[r2SCAN] hexagonal Ca3Zn4P2 [P-62m, hexagonal]: unit-cell volume = 173.2 Å³, number of formula units Z = 1, volume per atom = 19.24 Å³
[r2SCAN] tetragonal MnCo8 [I4/mmm, tetragonal]: unit-cell volume = 200.7 Å³, number of formula units Z = 2, volume per atom = 11.15 Å³